## cubic antiperovskite Mn3AgN
DFT (r2SCAN) results
σ_abs/V for a small spherical nanoparticle in water at λ = 400–700 nm: 15 μm²/μm³
σ_abs/V for a small spherical nanoparticle in water at λ = 700–1350 nm: 5.2 μm²/μm³